Pb3Hf2SnO9 in #156
functional: GGA-PBEsol
unit cell volume: 211.2 Å³
number of formula units Z: 1

AuS2O6F2 in #2
functional: r2SCAN+rVV10
volume of the unit cell (Z = 1): 155.5 Å³
volume per atom: 14.14 Å³